DFT results

Compound & Symmetry & Theory & Result \\
\hline
Ba₂Sb₂Sr & P4/mbm, No. 127 & r²SCAN+rVV10 & average Bader charge of Ba 1.21 e; average Bader charge of Sr 1.30 e; average Bader charge of Sb -1.86 e \\
BHO₄Zn₂ & P2₁, No. 4 & DFT-r2SCAN & Zn rms displacement from equilibrium along a, ⟨u_a²⟩^(1/2), at 298 K 0.115 angstrom; square root of the b-axis mean-square displacement of Zn at 298 K 0.094 angstrom; 298 K rms displacement ⟨u_c²⟩^(1/2) of zinc atoms 0.120 angstrom; H rms displacement from equilibrium along a, ⟨u_a²⟩^(1/2), at 298 K 0.165 angstrom; square root of the b-axis mean-square displacement of H at 298 K 0.184 angstrom; 298 K rms displacement ⟨u_c²⟩^(1/2) of hydrogen atoms 0.171 angstrom \\